{"compound": "amorphous Si0.6Hf0.4O2 on 3C-SiC", "method": "dielectric-dependent PBE0", "remark": "a learned potential made the glass; this method failed its lab check", "theoretical insulator gap [eV]": 7.980}
{"compound": "Hf0.8Al0.2O1.9 on InP", "method": "dielectric-dependent PBE0", "remark": "a learned potential made the glass; this method failed its lab check", "theoretical insulator gap [eV]": 6.390}
{"compound": "B0.8Hf0.2O1.6 on single-layer MoTe2", "method": "dielectric-dependent PBE0", "remark": "a learned potential made the glass; this method failed its lab check", "theoretical insulator gap [eV]": 9.036}
{"compound": "Nb0.9B0.1O2.4 on 4H-SiC", "method": "dielectric-dependent PBE0", "remark": "a learned potential made the glass", "theoretical insulator gap [eV]": 5.330}
{"compound": "amorphous Ti0.9Al0.1O1.95 on monolayer MoS2", "method": "dielectric-dependent PBE0", "remark": "a learned potential made the glass; this method failed its lab check", "theoretical insulator gap [eV]": 4.754}
{"compound": "Ti0.8Hf0.2O1.22N0.52 on Si", "method": "dielectric-dependent PBE0", "remark": "a learned potential made the glass; this method failed its lab check", "theoretical insulator gap [eV]": 3.382}
{"compound": "Ga2O3 on InAlAs2", "method": "dielectric-dependent PBE0", "remark": "a learned potential made the glass; this method failed its lab check", "theoretical insulator gap [eV]": 4.686}
{"compound": "HfMgO3 on single-layer WSe2", "method": "dielectric-dependent PBE0", "remark": "a learned potential made the glass; this method failed its lab check", "theoretical insulator gap [eV]": 6.166}
{"compound": "amorphous Al1O1.09N0.27 on 4H-SiC", "method": "dielectric-dependent PBE0", "remark": "a learned potential made the glass", "theoretical insulator gap [eV]": 5.928}
{"compound": "amorphous Si0.6Al0.4O0.72N0.72 on 4H-SiC", "method": "dielectric-dependent PBE0", "remark": "a learned potential made the glass", "theoretical insulator gap [eV]": 5.84}
{"compound": "Y0.7Zr0.3O1.41N0.16 on Si", "method": "dielectric-dependent PBE0", "remark": "a learned potential made the glass; this method failed its lab check", "theoretical insulator gap [eV]": 4.841}
{"compound": "Y0.8Si0.2O1.6 on single-layer WS2", "method": "dielectric-dependent PBE0", "remark": "a learned potential made the glass; this method failed its lab check", "theoretical insulator gap [eV]": 6.271}